Computed values

tetragonal BaO2 (space group I4/mmm)
functional: r2SCAN+D4
conventional cell volume (6 atoms): 98.63 Å³

SrCu3Al2 (space group P6/mmm)
functional: PBEsol+D3(BJ)
unit-cell volume (6 atoms): 96.23 Å³
volume per atom: 16.04 Å³

BaScP (space group P4/nmm)
functional: r²SCAN
cell volume V: 193.7 Å³
number of atoms in the cell: 6
volume per atom: 32.29 Å³

SiS2 (space group P4_2/nmc)
functional: MACE-MPA-0+D3(BJ) (machine-learned potential)
unit cell volume (6 atoms): 122.1 Å³

MnFe2Co2Ni7 (space group Pmmm)
functional: MACE-MPA-0 (machine-learned potential)
cell volume V: 135.2 Å³
number of atoms in the cell: 12

CsCuAs (space group C2/m)
functional: LDA
conventional cell volume: 336.0 Å³
number of formula units Z: 4
volume per atom: 28.00 Å³

RbAgSe (space group P63/mmc)
functional: GGA-PBE
volume of the unit cell: 185.9 Å³
number of formula units Z: 2

cubic CaFeO3
functional: GGA-PBE
conventional cell volume (Z = 1): 54.17 Å³